[SevenNet-0 (machine-learned potential)] CdFeSe₂ (Cm) (remark: doubtful): volume of the conventional unit cell (Z = 2) = 209.2 Å³